Simulation summary

Na1 O9 Pb3 Ta2 (P-3m1)
functional: DFT-PBEsol
unit-cell volume: 206.1 Å³
number of formula units Z: 1

Al4 Ge3 Si4 W6 (I4/mmm)
functional: DFT (r2SCAN)
conventional cell volume (Z = 2): 492.3 Å³
volume per atom: 14.48 Å³

ordered Zr0.5Ti0.5Co (Fm-3m)
functional: DFT-PBE
unit cell volume: 237.6 Å³
number of atoms in the cell: 16
volume per atom: 14.85 Å³

La2Rh3Sn5 (Ibam)
functional: DFT (r2SCAN)
unit-cell volume (40 atoms): 910.4 Å³

orthorhombic caesium perchlorate
functional: DFT (r2SCAN)
volume of the conventional unit cell (24 atoms): 464.9 Å³
volume per atom: 19.37 Å³

Co1 La2 O6 Sr1 (Cmc21)
functional: r²SCAN+U
unit cell volume (Z = 4): 645.2 Å³
volume per atom: 16.13 Å³

CuF3 (copper trifluoride) (R-3c)
functional: DFT-PBEsol
cell volume V (hexagonal axes, Z = 6): 285.3 Å³

F3 H2 O1 (P2)
functional: r²SCAN+rVV10
unit cell volume (12 atoms): 132.8 Å³

Rb2PdCr2Te4 (Fmmm)
functional: r²SCAN+rVV10
conventional cell volume: 1139 Å³
number of atoms in the cell: 36

N4 Re1 Sc3 (Pm-3m)
functional: DFT-PBEsol
volume of the unit cell: 83.92 Å³
number of formula units Z: 1

As1 S1 Zr1 (Immm)
functional: r²SCAN+rVV10
cell volume: 229.9 Å³
number of formula units Z: 4

CdI2-type hafnium(IV) selenide
functional: PBE+rVV10L
volume of the conventional unit cell: 76.08 Å³
number of atoms in the cell: 3

Cd3 Hg4 S1 Se6 (Cm)
functional: PET-MAD-S 1.6 (machine-learned potential)
volume of the conventional unit cell: 807.8 Å³
number of atoms in the cell: 28

H6 Li1 Rb2 Sc1 (Fm-3m)
functional: DFT (r2SCAN)
conventional cell volume: 607.4 Å³
number of atoms in the cell: 40
volume per atom: 15.19 Å³

Ba1 Hg1 In3 (I4mm)
functional: DFT (r2SCAN)
cell volume V (10 atoms): 294.5 Å³

Cd1 Pb1 S1 Se1 (Pmm2)
functional: PET-OMat-S (machine-learned potential)
volume of the conventional unit cell: 110.9 Å³
number of atoms in the cell: 4
volume per atom: 27.73 Å³

Co2 Fe1 Mn1 Ni4 (Pmm2)
functional: DFT (r2SCAN)
unit cell volume: 88.64 Å³
number of atoms in the cell: 8

Cs2ThO3 (caesium thorate) (Cmc21)
functional: r²SCAN+rVV10
unit cell volume (24 atoms): 589.7 Å³

Cs2PtNiH6 (P-3m1)
functional: DFT-PBEsol
unit cell volume (10 atoms): 164.7 Å³
volume per atom: 16.47 Å³

Au4 Eu2 Ga1 In2 Zn1 (C222)
functional: MACE-MPA-0 (machine-learned potential)
unit cell volume: 464.8 Å³
number of atoms in the cell: 20
volume per atom: 23.24 Å³

Cl6 Sr1 Th1 (R-3)
functional: SG4
unit cell volume (hexagonal axes, Z = 3): 830.6 Å³

Cu2AgIn (Pmmn)
functional: DFT-PBEsol
conventional cell volume: 120.0 Å³
number of atoms in the cell: 8

Al5 As7 In2 (R3m)
functional: GFN1-xTB (tight binding)
unit cell volume (hexagonal axes, 42 atoms): 961.7 Å³

orthorhombic nickel monogermanide
functional: DFT-PBE
cell volume: 109.9 Å³
number of formula units Z: 4
volume per atom: 13.74 Å³

B1 gallium(III) nitride
functional: DFT-PBE
unit-cell volume (8 atoms): 78.04 Å³
volume per atom: 9.754 Å³

Cr1 Mn2 Ni1 (P4/mmm)
functional: PET-OMat-S (machine-learned potential)
cell volume: 48.72 Å³
number of formula units Z: 1

Ge4 W3 (I4/mmm)
functional: TM
unit cell volume: 209.2 Å³
number of atoms in the cell: 14
volume per atom: 14.95 Å³

PtAuMg2 (R-3m)
functional: DFT (r2SCAN)
unit cell volume (hexagonal axes): 205.0 Å³
number of formula units Z: 3

As3 In5 Sb2 (Imm2)
functional: SevenNet-0 (machine-learned potential)
volume of the unit cell: 645.1 Å³
number of formula units Z: 2

ordered Ga0.2Al0.8P0.4Sb0.1As0.5 (C2)
functional: DFT-PBEsol
unit cell volume: 896.3 Å³
number of atoms in the cell: 40
volume per atom: 22.41 Å³

As2 Ge3 P1 (C2/m)
functional: rev-vdW-DF2
unit cell volume (Z = 4): 547.7 Å³
volume per atom: 22.82 Å³

Cu1 Hf4 Zn1 (P4/mmm)
functional: DFT (r2SCAN)
unit cell volume: 113.6 Å³
number of formula units Z: 1
volume per atom: 18.94 Å³